Task: estimate the PBEsol result for Co3IrSc2 (No. 166).
Answer: unit cell volume (hexagonal axes) 246.1 Å³ and number of atoms in the cell 18

Q: What does HSE06 give for Ba3ScNb3O12 (R-3m)?
A: The unit cell volume (hexagonal axes) is 800.3 Å³ and the number of formula units Z is 3.